Simulation summary

Crystal, Symmetry, Case, Theory, Remark, Result
Zn3Ga8, Pm-3m, -, r²SCAN, -, Zn 3d electron count per atom (filled states) 9.9; band center ε_3d − EF of occupied Zn states -7.99 eV; Ga 4s electron count per atom (filled states) 1.3; band center ε_4s − EF of occupied Ga states -6.11 eV; Ga 4p electron count per atom (filled states) 2.2; band center ε_4p − EF of occupied Ga states -3.75 eV
CuBe2AlSe4, I-42m, "temperature: 300, grain: 20", "Boltzmann equation in PET-MAD, on a structure that the potential relaxed and DFT didn't", -, "mean LTC at 300 K (phonon Boltzmann equation, machine-learned force field) 12.27 W/m-K; largest principal value of the lattice thermal conductivity tensor at 300 K (machine learning interatomic potential, phonon BTE) 12.64 W/m-K; lattice thermal conductivity along the least conductive direction at 300 K (BTE, machine-learned potential) 11.52 W/m-K; max/min LTC anisotropy at 300 K (MLIP-BTE) 1.10; average lattice thermal conductivity without isotope scattering at 300 K from the Boltzmann transport equation with a machine-learned interatomic potential 12.68 W/m-K; avg. phonon linewidth/frequency (300 K, BTE, ML potential) 0.98 %"
PdGe/AlAs (001) interface, -, -, r2SCAN with HSE06 band edges, this method failed a lab check: a barrier's change between two contacts on one III–V crystal; this method failed a lab check: a barrier's change between two nitrides or other such compounds on Si or Ge, Ec − EF at the interface 0.94 eV; EF − Ev at the interface 1.06 eV
karrooite (MgTi2O5), Cmcm, "Ta substituting for Ti, 1 in 12", optPBE-vdW, doubtful: it includes the strain energy of another functional's geometry, substitution energy E_sub 1.01 eV